Computed values

KCrP2S7 (C2) by PBEsol+DMFT at 600 K, paramagnetic → largest instantaneous local moment along one axis by DMFT 3.31 μB, paramagnet's largest lasting local moment along one axis by DMFT 3.1 μB, gap of the paramagnet by DMFT 1.8 eV